V3PdAg in I4mm
functional: r²SCAN
electron occupation of the 3d subshell per vanadium atom: 3.9
V 3d-band center vs. EF (occupied states): -1.86 eV
electron occupation of the 4d subshell per palladium atom: 9.3
Pd 4d-band center vs. EF (occupied states): -3.39 eV
electron occupation of the 4d subshell per silver atom: 9.8
Ag 4d-band center vs. EF (occupied states): -5.15 eV

Ca(111)/TiO2-terminated cubic perovskite-type SrTiO3(001)
functional: r2SCAN+rVV10
remark: this method failed its lab check
ideal work of separation: 2.71 J m⁻²
work of adhesion (capped at twice the metal surface energy): 1.12 J m⁻²
Young contact angle θY: 0 degrees